DFT results

Task: estimate the PET-MAD-S 1.6 (machine-learned potential) result for B20 ruthenium monosilicide.
Answer: volume of the conventional unit cell (8 atoms) 104.9 Å³

Task: estimate the r2SCAN meta-GGA result for rhombohedral K₂Mg(SeO₃)₂ (No. 166).
Answer: volume of the conventional unit cell (hexagonal axes) 490.1 Å³ and number of atoms in the cell 33

Task: estimate the r2SCAN+rVV10 result for NaScIn2Cl6 (Fm-3m).
Answer: volume of the conventional unit cell (40 atoms) 1060 Å³

Task: estimate the PET-MAD-S 1.6 (machine-learned potential) result for rhombohedral HfZr₄N₅ (No. 166).
Answer: volume of the conventional unit cell (hexagonal axes) 362.0 Å³ and number of formula units Z 3